First-principles data

Ag₃PdNi (P2/m) by r²SCAN (remark: doubtful) → atomic volume 15.5 Å³ per atom